DFT results

La3Si6N11 (space group P4bm)
functional: r2SCAN meta-GGA
low-frequency dielectric constant: 14.1

Ba3Rh(BO3)3 (space group R-3)
functional: r2SCAN meta-GGA
low-frequency dielectric constant: 10.4

BaCaY4O8 (space group F-43m)
functional: r2SCAN meta-GGA
low-frequency dielectric constant: 13.6

BaMgSbF (space group P4/nmm)
functional: DFT (PBEsol)
remark: doubtful
low-frequency dielectric constant: 15.8

potassium sodium niobate (space group Pm), (001) plane strained biaxially by -2.25%, remaining dimensions unchanged
functional: r2SCAN meta-GGA
low-frequency dielectric constant: 47.2
lab value: unstrained K0.5Na0.5NbO3 (alloy, orthorhombic perovskite, Amm2): static permittivity 400 (ceramic, 298 K, at 1 kHz, 92% dense)

marcasite-type ruthenium ditelluride (space group Pnnm)
functional: r2SCAN meta-GGA
low-frequency dielectric constant: 24.0

CaZn2WO6 (space group R3)
functional: DFT (PBEsol)
low-frequency dielectric constant: 20.9

Sr2ZnAsP (space group Cmc21)
functional: r²SCAN and r²SCAN+rVV10
low-frequency dielectric constant: 16.2

Na2ZnGeO4 (space group Pc)
functional: r2SCAN meta-GGA
low-frequency dielectric constant: 6.1

Cs2PbBr4 (space group C2/m), -1% biaxial strain in the (010) plane
functional: r2SCAN meta-GGA
low-frequency dielectric constant: 12.9

Al5P2AsN2 (space group I-4m2), external pressure of 6 GPa
functional: DFT-LDA
low-frequency dielectric constant: 12.2

LiMnVF6 (space group P321)
functional: r²SCAN+U, with PBEsol+U's ε∞
low-frequency dielectric constant: 7.4

aluminum vanadate (space group P2/c), external pressure of 3 GPa
functional: r2SCAN meta-GGA
low-frequency dielectric constant: 30.6

NaGeTaO5 (space group C2/c)
functional: r2SCAN meta-GGA
low-frequency dielectric constant: 37.6

Ba2YGaS5 (space group Cmc21)
functional: r²SCAN and r²SCAN+rVV10
low-frequency dielectric constant: 11.8

Cs2KLa3Te5Se (space group P1)
functional: r2SCAN meta-GGA
low-frequency dielectric constant: 12.2